Computed values

tetragonal PtCu$_4$Zn$_5$ (#123) by DFT-r2SCAN => reflectance (λ = 450 nm) 35 %, reflectance (λ = 550 nm) 78 %, reflectance (λ = 633 nm) 85 %, reflectance (λ = 650 nm) 85 %